Computed values

Within r²SCAN+D3(BJ), ZnAsS3 (C2/m) is found to have a ⟨d⟩ from the As site to its 4 NNs of 2.216 angstrom.